At the r2SCAN meta-GGA level, Hf2NiCu3AlGa (space group P3m1) (1 + 1 superlattice) shows an enthalpy of formation of -0.4 eV per atom.
At the r²SCAN+rVV10 level, Ag$_2$BeSnTe$_4$ (space group I$\bar{4}$2m) shows a N(E$_F$) of 0.056 per eV per atom.
According to r²SCAN+rVV10, CsRb$_2$YBr$_6$ (space group P2$_1$/c) has an electron density-of-states effective mass of 2.7 m0, a CB effective density of states at 300 K of 1.1e+20 cm⁻³, an energy separation to the next conduction band of 0.00 eV, a hole effective mass m$_h$* of 9.0 m0, a density of states effective mass of holes of 13 m0 and a valence band effective density of states N$_v$ at 300 K of 1.2e+21 cm⁻³.
According to r²SCAN with HSE06 band edges, Li on Sr's site in SrSnV2O8 (space group C2/c) (remark: further charges may be stable) has an emission FWHM at 300 K for electron capture in charge state 0 of 0.64 eV.
At the r2SCAN meta-GGA level, CaPt7Bi2P2 (space group I4/mmm) shows a width of the hyperbolic frequency range of 0.00 eV and an average imaginary part of the interband relative permittivity (800–2500 nm) of 41.
According to HSE06 hybrid DFT, Fe2PdAl2B2 (space group Cmmm) has a net magnetic moment μ of 0.6 Bohr magnetons per atom.
At the r2SCAN meta-GGA level, Cu2Al5 (space group C2/c) shows a dip position in the reflection spectrum of 740 nm and a reflectivity at the bottom of the spectral dip of 73 %.
According to r²SCAN+rVV10, AlTeS3 (space group P21/c) (at 300 K) has a κ$_{lat}$ (a axis) of 0.77 W m-1 K-1, a κ$_L$,b of 0.96 W m-1 K-1 and a lattice thermal conductivity along the c axis of 1.6 W m-1 K-1.
According to HSE06 hybrid DFT, a sulfur-on-tellurium substitution (3-fold site) in Sb$_4$Te$_3$ (space group R$\bar{3}$m) (1 in 12) has a calculated electronic gap between occupied and empty levels of 0.036 eV.
According to r²SCAN+rVV10, Y$_5$CoTe$_4$ (space group I4/m) has an E$_{hull}$ of 41 meV/atom, a cohesive energy E$_c$ of 4.96 eV per atom, a ρ$_{calc}$ of 5.94 g/cc and a SOC-corrected formation energy of -1.279 eV per atom.
At the r2SCAN meta-GGA level, SrMgNiH$_4$ (space group P2$_1$3) shows an E$_{hull}$ of 0.0 meV/atom, a cohesive energy E$_c$ of 3.00 eV per atom and a ρ$_{calc}$ of 3.57 g/cc.
At the r²SCAN+rVV10 level, Si-Zr-O glass (cation ratio Si:Zr = 81:19) (remark: a learned potential made the glass) shows a density d of 2.75 g/cc.
According to r2SCAN meta-GGA, the (100) surface of rock-salt TaC (space group Fm-3m) has a work function of 3.6 eV. In the lab, TaC (Fm-3m) shows a work function of 3.7 eV (vacuum work function).
At the r2SCAN meta-GGA level, Ba$_2$CoN$_2$ (space group C2/m) shows a hole mass along the b-axis of 1.1 m0, a hole eff. mass (8° from ab-plane normal) of 2.0 m0 and a hole effective mass at 8 degrees from the crystallographic a direction of 38 m0.
At the r²SCAN+rVV10 shifted to the HSE06 gap level, C$_{12}$H$_{22}$CdN$_4$O$_{14}$ (space group P$\bar{1}$) shows an index of refraction at 27° to the a-axis for a wavelength of 589 nm of 1.49, a refractive index at 589 nm for light polarized at 15° to b of 1.77 and an index of refraction at 589 nm for light polarized 21° from the c-axis of 1.86.
According to r2SCAN meta-GGA, Pt$_5$Se$_4$ (space group I4/m) has a compression modulus of 108 GPa.
According to r2SCAN meta-GGA, ThHf$_5$N$_6$ (space group C2/m) has a net magnetic moment μ of 0.0 Bohr magnetons per atom.
According to r2SCAN meta-GGA, Au$_3$InO$_6$ (space group R$\bar{3}$m) has a cell volume per atom of 16 Å³ per atom.
At the r2SCAN meta-GGA level, La$_2$GeTaN$_5$ (space group Cmc2$_1$) shows a principal component of the electric field gradient at the germanium site of 9.64 ×10²¹ V/m², an asymmetry parameter η of the Ge EFG tensor of 0.17, a magnitude of e²qQ/h at the Ge site of 45.7 MHz, a highest Ge NQR frequency of 7.60 MHz, a principal component of the electric field gradient at the tantalum site of 11.7 ×10²¹ V/m² and an asymmetry parameter η of the Ta EFG tensor of 0.75.
At the r²SCAN+rVV10 level, C6H8CuN6O8 (space group P21/c) shows an average Bader volume per Cu atom of 9.4 Å^3, an average Bader volume per C atom of 6.7 Å^3, an average Bader volume per O atom of 13.8 Å^3, an average Bader volume per N atom of 12.3 Å^3 and an average Bader volume per H atom of 2.7 Å^3.
According to r2SCAN meta-GGA, NbVPt6 (space group P4/mmm, tetragonal) has an imaginary part of the interband dielectric function at 0.5 eV of 46, an imaginary part of the interband dielectric function at 0.75 eV of 47, an imaginary part of the interband dielectric function at 1 eV of 45, an imaginary part of the interband dielectric function at 1.25 eV of 40, an imaginary part of the interband dielectric function at 1.5 eV of 30 and an imaginary part of the interband dielectric function at 2 eV of 38.
At the r2SCAN meta-GGA level, Cu$_2$GaSe$_2$S (space group Cc) shows a partial DOS of Cu 3d states at E$_F$ per eV and Cu atom of 0.59, a partial DOS of Ga 4s states at E$_F$ per eV and Ga atom of 0.010, a partial DOS of Ga 4p states at E$_F$ per eV and Ga atom of 0.043, a partial DOS of Se 4p states at E$_F$ per eV and Se atom of 0.50 and a partial DOS of S 3p states at E$_F$ per eV and S atom of 0.53.
At the r2SCAN meta-GGA level, Y$_3$CuAu$_3$ (space group Imm2) shows a resistivity × MFP, worst axis of 21.4 ×10⁻¹⁶ Ω m².
At the r2SCAN meta-GGA level, Sc$_2$Zn$_3$Ga (space group Fmmm) shows a net magnetic moment μ of 0.1 Bohr magnetons per atom.